CsInS<sub>2</sub> in R-3m, #166 | r2SCAN+rVV10 | cell volume V (hexagonal axes): 318.5 Å³ | number of atoms in the cell: 12
gallium(III) fluoride in R-3c, #167 | PET-OMAD-S (machine-learned potential) | unit cell volume (hexagonal axes): 284.2 Å³ | number of formula units Z: 6